Calculated properties

Compound, Symmetry, System, Method, Remark, Result, experimental value
SnBrI, -, sheet, HSE06@PBE, doubtful, CBM depth below vacuum 3.76 eV, -
CuS (copper sulfide), #129, -, PBE, -, theoretical density 4.22 g/cm3; ΔE vs. competing phases 149 meV per atom; cohesive energy 3.34 eV/atom; DOS(E_F) 1.10 per eV per atom, "CuS (P63/mmc): density 4.6 g/cm³ (288 to 298 K), cohesive energy 670.2 kJ/mol (298.15 K, atomisation enthalpy at 298 K)"
MoTe2 (molybdenum telluride), #160, -, "derived from a calculation of effective masses (r²SCAN on HSE06+D3's structure, without spin-orbit coupling)", -, r2SCAN hole effective mass averaged in the layer plane 1.02 m_e, -
B2 C1 Ru2 Th1, #139, -, r2SCAN, -, formation energy per atom -0.43 eV/atom, -
Fe1 I1 O3 Sr2, #8, -, r²SCAN+U, -, theoretical density 4.51 g/cm3; ΔE vs. competing phases 60 meV per atom, -
AgNO3, R-3c, -, PBEsol, -, lowest optical-branch frequency at the BZ center (negative for an imaginary mode) 17.85 cm-1, -
Lu4MnNi3Si4 (lutetium manganese nickel silicide), #11, -, LDA, -, mean atomic volume 15.1 Å³/atom, -
cubic spinel Ge3N4, -, "Sb_Ge center (4-fold site), 1/12 substitution", MACE-MPA-0 (machine-learned potential), -, substitution energy 2.83 eV, -
Ca1 P2 Si1, #43, -, r²SCAN+rVV10, -, theoretical E_g (direct) 1.60 eV, -
ordered Si0.5Ge0.5C, #115, "neutral V_C center (next to 4 Ge), 32-atom supercell, referenced to the pure elements", PBEsol+D3(BJ), doubtful: it includes the strain energy of another functional's geometry, E_f 2.26 eV, -
LiI (lithium iodide), #225, "(001) biaxial strain, ε = +0.75%", CHGNet 0.3.0+D3(BJ) (machine-learned potential), -, ΔE vs. the undeformed cell 0.336 meV per atom; average in-plane stress (tensile positive) 0.238 GPa, -
MoW2S6 (molybdenum tungsten sulfide), #8, "2D form, 2-layer-thick film", PBE+D3(BJ), -, energy of cleavage 0.57 J/m^2, -